Calculated properties

When the TiN(100) [Fm-3m]/FeAs$_2$(101) [Pnnm] contact is calculated with r2SCAN+rVV10 with HSE06 band edges (remark: this method failed a lab check: a barrier's change between two metals on one substrate), the Schottky barrier Φ$_n$ is 0.471 eV and the Schottky barrier Φ$_p$ is 0.853 eV.

We ran r2SCAN+rVV10 with HSE06 band edges on the CoSn$_2$(110) [I4/mcm]/Y$_2$SiO$_5$(20-1) [C2/c] contact (remark: this method failed a lab check: a barrier's change between two metals on one substrate) and found that its Schottky barrier Φ$_n$ is 2.27 eV and its Schottky barrier Φ$_p$ is 4.29 eV.

When Hf$_5$Sn$_3$ on Cd$_2$SeTe(001) is calculated with r2SCAN with HSE06 band edges (remark: this method failed its lab check), the Schottky barrier Φ$_n$ is -0.24 eV and the Schottky barrier Φ$_p$ is 1.33 eV.

When Sb(0001) on Sc2Si2O7(110) (thortveitite structure) is calculated with r2SCAN+rVV10 with HSE06 band edges, the Schottky barrier Φ$_n$ is 2.12 eV.

When CaSi on Si(001), with Pt segregated at the interface is calculated with r2SCAN with HSE06 band edges (remark: this method failed its lab check), the Schottky barrier Φ$_n$ is 0.66 eV and the Schottky barrier Φ$_p$ is 0.46 eV.

When Ag$_3$Sn on β-Ga$_2$O$_3$(100) is calculated with r2SCAN with HSE06 band edges (remark: this method failed its lab check), the Schottky barrier Φ$_n$ is 0.53 eV and the Schottky barrier Φ$_p$ is 3.66 eV.

When the Ag(100) [Fm-3m]/Sr$_2$In$_2$O$_5$(100) [Ima2] contact is calculated with r2SCAN+rVV10 with HSE06 band edges (remark: this method failed a lab check: a barrier's change between two metals on one substrate), the Schottky barrier Φ$_n$ is 1.87 eV and the Schottky barrier Φ$_p$ is 0.425 eV.

We ran r2SCAN+rVV10 with HSE06 band edges on a Rh(001) coating on Al$_2$O$_3$(11−20) (corundum type) and found that its Schottky barrier Φ$_n$ is 3.64 eV.